Calculated properties

## lanthanum iridium oxide (La2IrO6) (P2_1/c)
r²SCAN results
dE_g/dP: -14.0 meV/GPa
theoretical derivative of the band gap with respect to ln V: 1.07 eV
theoretical direct-gap volume deformation potential aV: 1.05 eV
d ln M/d ln V: 0.13
hydrostatic bulk modulus: 76.5 GPa

## rubidium dysprosium sulfide (RbDyS2) (R-3m)
r2SCAN+rVV10 results
remark: 4f levels left out
dE_g/dP: -45.0 meV/GPa
theoretical derivative of the band gap with respect to ln V: 2.23 eV
theoretical direct-gap volume deformation potential aV: 2.28 eV
hydrostatic bulk modulus: 49.5 GPa

## DyNbO4 (C2/c)
r²SCAN results
remark: 4f levels left out
dE_g/dP: -5.5 meV/GPa
theoretical derivative of the band gap with respect to ln V: 0.84 eV
hydrostatic bulk modulus: 153 GPa

## barium bismuth arsenide (Ba3BiAs) (P2_1/c)
r2SCAN+rVV10 results
dE_g/dP: -8.4 meV/GPa
theoretical derivative of the band gap with respect to ln V: 0.19 eV
theoretical direct-gap volume deformation potential aV: -0.29 eV
hydrostatic bulk modulus: 22.5 GPa

## ScVPt2Sn2 (Pmn21)
r²SCAN results
dE_g/dP: 10.3 meV/GPa
theoretical derivative of the band gap with respect to ln V: -1.27 eV
theoretical direct-gap volume deformation potential aV: -2.66 eV
d ln M/d ln V: 4.49
hydrostatic bulk modulus: 123 GPa

## vanadium oxide (V2O5) (P-1)
r²SCAN results
dE_g/dP: -1.6 meV/GPa
theoretical derivative of the band gap with respect to ln V: 0.07 eV
theoretical direct-gap volume deformation potential aV: 0.48 eV
hydrostatic bulk modulus: 47.9 GPa
lab value: V2O5 (Pmmn): bulk modulus = 50 GPa

## calcium zirconium tin nitride (Ca2ZrSnN4) (P2/m)
r²SCAN results
dE_g/dP: 4.8 meV/GPa
theoretical derivative of the band gap with respect to ln V: -0.78 eV
hydrostatic bulk modulus: 162 GPa

## 6H-perovskite Ba3O9Ru2Zn
r²SCAN results
dE_g/dP: -6.1 meV/GPa
theoretical derivative of the band gap with respect to ln V: 0.74 eV
theoretical direct-gap volume deformation potential aV: 0.74 eV
d ln M/d ln V: 0.24
hydrostatic bulk modulus: 121 GPa

## NiAl2O4 (P4122)
r2SCAN+U results
dE_g/dP: 4.8 meV/GPa
theoretical derivative of the band gap with respect to ln V: -1.08 eV
theoretical direct-gap volume deformation potential aV: -1.03 eV
d ln M/d ln V: 0.01
hydrostatic bulk modulus: 228 GPa

## bytízite (Cu3SbSe3)
r²SCAN results
dE_g/dP: -25.0 meV/GPa
theoretical derivative of the band gap with respect to ln V: 1.43 eV
theoretical direct-gap volume deformation potential aV: 0.09 eV
hydrostatic bulk modulus: 57.0 GPa

## C11H8Cl2N2OZn (C2/c)
r2SCAN+rVV10 results
dE_g/dP: -105 meV/GPa
theoretical derivative of the band gap with respect to ln V: 1.38 eV
theoretical direct-gap volume deformation potential aV: 1.38 eV
hydrostatic bulk modulus: 13.1 GPa

## barium scandium oxide (Ba3Sc4O9) (R-3m)
r²SCAN results
dE_g/dP: 23.8 meV/GPa
theoretical derivative of the band gap with respect to ln V: -3.12 eV
hydrostatic bulk modulus: 131 GPa

## olivine-type AsLiMgO4
r²SCAN results
dE_g/dP: 30.6 meV/GPa
theoretical derivative of the band gap with respect to ln V: -2.69 eV
theoretical direct-gap volume deformation potential aV: -2.69 eV
hydrostatic bulk modulus: 87.8 GPa

## GeLa2O2S3 (Pnma)
r²SCAN results
dE_g/dP: -9.9 meV/GPa
theoretical derivative of the band gap with respect to ln V: 0.72 eV
theoretical direct-gap volume deformation potential aV: -1.13 eV
hydrostatic bulk modulus: 72.8 GPa